Simulation summary

## tetragonal Na$_2$CdSnS$_4$ (space group I$\bar{4}$)
r2SCAN results
cell volume (Z = 2): 427.0 Å³

## cubic KSi (space group P$\bar{4}$3n)
r2SCAN results
cell volume: 2011 Å³
number of formula units Z: 32